Computed values

With r2SCAN, we obtain for Tm4S3 in R-3m a phonon-limited resistivity at 300 K along the best direction in r2SCAN of 50.62 μΩ cm.

Calculations on Sc2NS in R-3m with r2SCAN yield a phonon-limited resistivity at 300 K along the best direction in r2SCAN of 21.93 μΩ cm, a ratio of the highest to the lowest resistivity by direction in r2SCAN of 1.80, a phonon-limited resistivity at 77 K by Ziman's formula in r2SCAN of 1.46 μΩ cm, a rise of the phonon-limited resistivity with temperature at 300 K in r2SCAN of 0.443 % per K, a Drude lifetime of the electrons at 300 K in r2SCAN of 10.1 fs and a plasma energy in r2SCAN of 4.33 eV.